Calculated properties

Bi14CrO24 [P1] was studied in r2SCAN (remark: with most of the surface rearranged), where its Wulff shape flatness equals 1.01 and its dominant facet family's share of the equilibrium crystal shape (ECS) area equals 23 %. α-osmium tetraphosphide [P21/c] was studied in r2SCAN, where its modulus of elasticity in shear equals 125 GPa, its E equals 303 GPa, its Poisson's ratio equals 0.21, its mass density equals 6.72 g/cc, its B equals 177 GPa and its universal anisotropy factor A_U equals 0.42. When it is measured, the density is 6.78 g/cm³ (r (CdP4 type), 298 K, X-ray density). CsRbAu2O2 [Amm2] was studied in HSE06, where its computed direct band gap equals 2.44 eV, its computed electronic band gap E_g with SOC included equals 2.31 eV and its computed smallest direct gap including spin–orbit coupling (SOC) equals 2.37 eV. Within PBEsol+DMFT at 600 K with a fixed double counting, Sc4MnRuIn2 [P4/mmm] (double counting: fixed, bands: pbesol, kelvin: 600) is found to have a percentage of magnetic-ion-derived states at the poorer edge of the DMFT gap E_g, reported as 0 if E_g is zero or set by a wide band of 0.00 %. Within r2SCAN, HfRh5In4 [P4/mmm] is found to have an electric field gradient V_zz at Hf of 7.95 ×10²¹ V/m², an EFG asymmetry (Hf) of 0.00, an abs(C_Q) for Hf of 648 MHz and a highest zero-field quadrupole resonance frequency of the Hf nuclei of 139 MHz. NiSn2 [Cmce] was studied in r2SCAN, where its mean Bader charge on nickel atoms equals -0.42 e and its mean Bader charge on tin atoms equals 0.21 e. Within HSE06, Os2Ge3 [Pbcn] is found to have a computed E_gap of 1.28 eV. Within r2SCAN, Y2Al2Sn [P4/mbm] is found to have an Y 4d contribution to N(E_F) in states per eV per Y atom of 0.46, an Al 3p contribution to N(E_F) in states per eV per Al atom of 0.17, a Sn 5s contribution to N(E_F) in states per eV per Sn atom of 0.059 and a Sn 5p contribution to N(E_F) in states per eV per Sn atom of 0.14. Ti9C2O4 [P-3c1] was studied in r2SCAN, where its interband contribution to ε_2 at 0.5 eV equals 54, its interband contribution to ε_2 at 0.75 eV equals 36, its interband contribution to ε_2 at 1 eV equals 33, its interband contribution to ε_2 at 1.25 eV equals 31, its interband contribution to ε_2 at 1.5 eV equals 25 and its interband contribution to ε_2 at 2 eV equals 18. CaTi2Ir2 [I4/mmm] was studied in r2SCAN, where its compression modulus equals 137 GPa. Within r2SCAN, Y3Rh2AuIn3 [P-62m] is found to have a compression modulus of 101 GPa. Within HSE03, CuCd2GaTe4 [I-42m] is found to have an average volume per atom of 31.5 A^3/atom. Cs5CuO2Se [P4/mmm] was studied in r²SCAN+rVV10, where its m_e* equals 0.74 m₀. body-centered cubic vanadium was studied in r2SCAN, where its net spin moment equals 0.00 μB per atom. Within PBEsol+D3(BJ), BaAl2SiSe6 [P1] (biaxially strained by -1.2% in the (010) plane) is found to have a computed minimum direct energy gap of 2.404 eV. Within r²SCAN+U, Ag3MnO4 [C2/m] is found to have a mean Bader basin volume V_Bader of Ag of 17.0 Å³, a mean Bader basin volume V_Bader of Mn of 6.8 Å³ and a mean Bader basin volume V_Bader of O of 10.7 Å³. Within r2SCAN, IrCuZn2(111) [P4/mmm] (terminated by IrCuZn2 over IrCuZn2) is found to have a workfunction of 4.91 eV. MgAl2GeN4 [I-42m] (biaxially strained by -1.5% in the (100) plane) was studied in AM05, where its strain-induced change in total energy equals 4.139 meV/atom and its mean in-plane stress σ_∥ (positive = tensile) equals -3.956 GPa. Within r2SCAN, the (10-12) surface of HfRhSn [P-62c] is found to have a surface formation energy of 1.56 J m-2. Within PBEsol, Sn3GeSi12 [Cm] (remark: doubtful: the average over energy may be far from the value at the Fermi level itself, and can even change the other way) is found to have a DOS near E_F (about ±0.4 eV) of 0.144 states/eV per atom. MAX-phase Zr2InN was studied in r2SCAN, where its phonon cut-off frequency ν_max equals 515 cm^-1, its average phonon wavenumber equals 237 cm^-1, its T_D derived from the average phonon frequency equals 455 K, its largest phonon band gap equals 170 cm^-1, its ZPVE equals 44.1 meV/atom and its c_v at 298 K equals 0.281 kJ/(kg K). CsRbSe [Pnma] was studied in r²SCAN+rVV10, where its energy offset between the first and second valence bands equals 0.00 eV. Within r2SCAN, Hf4Zr9N14 [P-3m1] is found to have an E_form of -1.87 eV/atom. Within HSE06, a random solid solution of La0.75Y0.25VO4 [I41/amd] is found to have a conduction band edge near k = (0, 0, 0.19) relative to the VBM of 4.68 eV.